DFT results

Compound  Symmetry  Functional  Result
Ta4O  P2/c  DFT-PBEsol  cell volume V 151.6 Å³; number of atoms in the cell 10
PrSCl  P4/nmm  DFT-r2SCAN  conventional cell volume (Z = 2) 136.8 Å³
Fr2SeS2  Cmc21  r2SCAN+D3(BJ)-ATM+SOC  volume of the unit cell (Z = 4) 727.8 Å³; volume per atom 36.39 Å³
LaYSeS  Cm  HSE12s  volume of the unit cell (Z = 2) 195.1 Å³; volume per atom 24.39 Å³
PbTaCSn  P3m1  r2SCAN+rVV10  unit cell volume (Z = 3) 252.2 Å³; volume per atom 21.02 Å³
Sr4Fe3O10  I4/mmm  r2SCAN+U  unit cell volume (34 atoms) 412.8 Å³
Sn2AsSe  R-3m  DFT (LDA)  unit-cell volume (hexagonal axes) 288.2 Å³; number of formula units Z 3
Na3HClF  C2/m  HSEsol  unit cell volume (Z = 4) 389.3 Å³; volume per atom 16.22 Å³
Cu2Al2Se3S  C2  SevenNet-0 (machine-learned potential)  unit-cell volume 340.4 Å³; number of formula units Z 2
Li4H2O2BrCl  Pm  DFT-r2SCAN  unit cell volume (Z = 1) 120.9 Å³
SrLa  P-6m2  PET-MAD-S 1.6 (machine-learned potential)  unit cell volume 85.15 Å³; number of formula units Z 1; volume per atom 42.57 Å³
Sr2NiGe2  C2/m  PET-OMAD-S (machine-learned potential)  volume of the unit cell 465.6 Å³; number of formula units Z 4; volume per atom 23.28 Å³